- IrRuBa2Si2 (P-4m2, no. 115): r2SCAN+rVV10 energy above the hull (EAH) 0.0 meV per atom, cohesive energy of the solid 5.46 eV per atom, D(E_F) 0.44 per eV per atom, Sommerfeld constant without mass enhancement 6.24 mJ/(mol K²), crystal density 6.21 g/cc, energy of formation including the spin-orbit interaction -0.718 eV per atom